compound	space group	system	functional	electronic heat capacity coefficient [mJ/(mol K²)]
Pd2In	Pnma, no. 62	(001) surface, thickness t = 4.1 Å	PBEsol+DMFT	2.784
HfTiAu2	P4mm, no. 99	-2.25% (001) biaxial strain	PBEsol+DMFT	5.488